Calculated properties

* FNSr2 in #227, point defect Li_{Sr}, at the chemical potential limit most favorable to the defect: r2SCAN with HSE06 band edges (remark: further charges may be stable) defect formation energy at the valence band maximum (q = 0) 1.57 eV, defect formation energy at the valence band maximum (q = -1) 2.33 eV
* ordered W0.5Mo0.5S2 in #187, point defect S_{Mo}, at the chemical potential limit most favorable to the defect: r2SCAN+rVV10 with HSE06 band edges (remark: further charges may be stable) defect formation energy at the valence band maximum (q = 0) 3.45 eV, defect formation energy at the valence band maximum (q = -1) 4.19 eV, defect formation energy at the valence band maximum (q = -2) 5.62 eV
* Al2MgO6Ti in #146, point defect Ti_{Al}, Wyckoff position 3a at (0, 0, 0.21), chemical potentials most favourable to the defect: r2SCAN with HSE06 band edges defect formation energy at the valence band maximum (q = +1) -3.63 eV, defect formation energy at the valence band maximum (q = -1) 5.00 eV
* Mg4Nb2O9 in P-3c1, Mg vacancy, site 4d at 1/3 2/3 0.02, in the growth that favours it most: r2SCAN with HSE06 band edges defect formation energy at the valence band maximum (q = +2) 2.80 eV, defect formation energy at the valence band maximum (q = +1) 3.50 eV, defect formation energy at the valence band maximum (q = -1) 5.48 eV, defect formation energy at the valence band maximum (q = -2) 6.95 eV
* Hg2P2O7·2H2O in #2, point defect Hg_{i}, reservoirs: phases into which the host would decompose: r2SCAN with HSE06 band edges (remark: further charges may be stable) defect formation energy at the valence band maximum (q = +2) -2.19 eV, defect formation energy at the valence band maximum (q = +1) 0.23 eV, defect formation energy at the valence band maximum (q = 0) 1.73 eV
* As2PtSi3 in #1, point defect V_{As}, Wyckoff position 1a at (0.94, 0.56, 0.59), chemical potentials most favourable to the defect: r2SCAN with HSE06 band edges (remark: further charges may be stable) defect formation energy at the valence band maximum (q = 0) 2.52 eV, defect formation energy at the valence band maximum (q = -1) 2.93 eV
* Na2HgO2 in I4/mmm, N on O's site, in the growth that favours it most: r2SCAN with HSE06 band edges defect formation energy at the valence band maximum (q = +2) 2.04 eV, defect formation energy at the valence band maximum (q = +1) 2.60 eV, defect formation energy at the valence band maximum (q = 0) 3.42 eV, defect formation energy at the valence band maximum (q = -1) 5.85 eV
* GeO4Ti in #65, point defect Al_{Ge}, at the chemical potential limit most favorable to the defect: r2SCAN with HSE06 band edges (remark: further charges may be stable) defect formation energy at the valence band maximum (q = 0) 1.63 eV, defect formation energy at the valence band maximum (q = -1) 1.94 eV